When Ta4Ni (I4/m) is calculated with PBEsol, the DOS within ~0.2 eV of E_F is 1.067 states/eV per atom, the polycrystalline shear modulus in the Voigt-Reuss-Hill approximation is 50.31 GPa, the polycrystalline Young's modulus (Hill) is 139.7 GPa, the elastic stiffness constant C11 is 274.8 GPa, the elastic stiffness constant C12 is 175.4 GPa and the elastic stiffness constant C13 is 177.5 GPa.
When ZnTiZr2 (P4_2/mmc) (same cell size and shape as Zr2TiAu) is calculated with r²SCAN, the DOS within ~0.2 eV of E_F is 0.980 states/eV per atom.
We ran r²SCAN on Mo3Nb5 (Pmm2) and found that its DOS within ~0.2 eV of E_F is 0.746 states/eV per atom.
When NiIrSb (P4/nmm) is calculated with AM05, the DOS within ~0.2 eV of E_F is 0.162 states/eV per atom.
When SiB (R3m) is calculated with HISS, the DOS within ~0.2 eV of E_F is 0.177 states/eV per atom and the average Fermi velocity is 15.04 10⁵ m/s.
We ran MS2 on Ga4InCuY (P4/mmm) and found that its DOS within ~0.2 eV of E_F is 0.393 states/eV per atom.
We ran r²SCAN on SnNb2 (Cmmm) and found that its DOS within ~0.2 eV of E_F is 0.535 states/eV per atom.
When VWS3Se (P3m1) (+1.5% (0001) biaxial strain) is calculated with rVV10, the DOS within ~0.2 eV of E_F is 0.346 states/eV per atom, the spin polarization ratio near the Fermi energy is -67.55 %, the highest spin moment of any atom is 0.789 μ_B, the strain energy per atom is 5.954 meV/atom and the half-trace of the in-plane stress tensor (compression negative) is 3.240 GPa.
We ran PBEsol on CoMo4Ti (C2/m) (same cell size and shape as TiMo4Al) and found that its DOS within ~0.2 eV of E_F is 0.960 states/eV per atom, its spin polarization ratio near the Fermi energy is 8.94 % and its highest spin moment of any atom is 1.360 μ_B.
When Mo4WTa (Cmmm) is calculated with AM05+SOC, the DOS within ~0.2 eV of E_F is 0.484 states/eV per atom.
When PtMoSe4 (P-6m2) is calculated with LDA+SOC, the DOS within ~0.2 eV of E_F is 0.527 states/eV per atom.
We ran r2SCAN+SOC on Sn3Pt2(10-11) surface (R-3c) (5.6 Å slab) and found that its DOS within ~0.2 eV of E_F is 0.446 states/eV per atom.
When WTa8 (I4/mmm) (+5.4% shear, axes [100] and [001]) is calculated with r²SCAN, the DOS within ~0.2 eV of E_F is 1.156 states/eV per atom, the strain energy per atom is 12.89 meV/atom and the shear stress is 3.912 GPa.
We ran r²SCAN on SnCoPt (C2/m) (same cell size and shape as PtCoGa) and found that its DOS within ~0.2 eV of E_F is 0.370 states/eV per atom, its spin polarization ratio near the Fermi energy is 16.73 % and its highest spin moment of any atom is 1.464 μ_B.
When Pt3Fe2 (I4/mmm) (same cell size and shape as Fe2Ni3) is calculated with BLYP, the DOS within ~0.2 eV of E_F is 0.947 states/eV per atom, the spin polarization ratio near the Fermi energy is 16.86 % and the highest spin moment of any atom is 2.338 μ_B.
When Cu2IrMg3(10-10) surface (P-3m1) (11.4 Å slab) is calculated with TM, the DOS within ~0.2 eV of E_F is 0.371 states/eV per atom.
We ran LDA on Al3CuRu2(010) surface (Cmmm) (6.2 Å slab) and found that its DOS within ~0.2 eV of E_F is 0.447 states/eV per atom.
We ran PBEsol+SOC on Cu5Mo (P-62m) (same cell size and shape as MoPd5) and found that its DOS within ~0.2 eV of E_F is 0.686 states/eV per atom.
When AgHf (P2_1/m) is calculated with WC, the DOS within ~0.2 eV of E_F is 1.106 states/eV per atom and the average Fermi velocity is 2.320 10⁵ m/s.
We ran BEEF-vdW on Al3MoTi4 (P4/mmm) and found that its DOS within ~0.2 eV of E_F is 0.789 states/eV per atom.
When Nb3CN2 (Immm) (+1.5% shear, axes [010] and [001]) is calculated with PBEsol, the DOS within ~0.2 eV of E_F is 0.423 states/eV per atom, the strain energy per atom is 0.991 meV/atom and the shear stress is 1.869 GPa.
When RuNbTi (I4mm) is calculated with r2SCAN+SOC, the DOS within ~0.2 eV of E_F is 0.375 states/eV per atom and the average Fermi velocity is 5.989 10⁵ m/s.
We ran WC on FePd2Ni (P4/mmm) (+2% (001) biaxial strain) and found that its DOS within ~0.2 eV of E_F is 0.828 states/eV per atom, its average Fermi velocity is 2.840 10⁵ m/s, its spin polarization ratio near the Fermi energy is -65.01 % and its highest spin moment of any atom is 3.196 μ_B.
When SrZn2Ge2 (C2/m) is calculated with OFR2, the DOS within ~0.2 eV of E_F is 0.129 states/eV per atom.
We ran HSE06 on Ir2Pt (P-3m1) and found that its DOS within ~0.2 eV of E_F is 0.822 states/eV per atom and its average Fermi velocity is 6.144 10⁵ m/s.
We ran HISS on PdPtBa4 (C2/m) and found that its DOS within ~0.2 eV of E_F is 0.438 states/eV per atom.
When In4AgNi (P4/mmm) is calculated with LAK, the DOS within ~0.2 eV of E_F is 0.338 states/eV per atom.
We ran LAK on Ru3W (Pm-3m) and found that its DOS within ~0.2 eV of E_F is 0.883 states/eV per atom and its average Fermi velocity is 4.894 10⁵ m/s.
We ran HSE06 on ZrBaAs2 (P6_3/mmc) (-1% (10-10) biaxial strain) and found that its DOS within ~0.2 eV of E_F is 0.098 states/eV per atom.
We ran PBEsol on Ni5Fe (Cmmm) (same cell size and shape as PdNi5) and found that its DOS within ~0.2 eV of E_F is 1.004 states/eV per atom, its spin polarization ratio near the Fermi energy is -66.94 % and its highest spin moment of any atom is 2.894 μ_B.
When Ag3Mn (I4/mmm) is calculated with PBEsol (remark: not the ground state), the DOS within ~0.2 eV of E_F is 0.525 states/eV per atom, the spin polarization ratio near the Fermi energy is -46.48 % and the highest spin moment of any atom is 4.155 μ_B.
We ran LDA on In2PdAu2Ag (P3m1) and found that its DOS within ~0.2 eV of E_F is 0.282 states/eV per atom.